Simulation summary

r2SCAN predicts that hexagonal Ni$_{2}$P$_{2}$YZr (P6$_{3}$/mmc) has a volume of the conventional unit cell of 189.0 Å³ and a number of formula units Z of 2.
r2SCAN predicts that tetragonal As$_{2}$BaFeGaMn$_{4}$ (P4/mmm) has a volume of the conventional unit cell of 169.1 Å³ and a number of atoms in the cell of 9.
r2SCAN gives K2TiTaO6 (Fm-3m) a volume of the conventional unit cell (Z = 4) of 496.8 Å³ and a volume per atom of 12.42 Å³.
r2SCAN predicts that monoclinic F$_{2}$O$_{4}$SbTa (C2) has a volume of the conventional unit cell of 432.0 Å³ and a number of atoms in the cell of 32.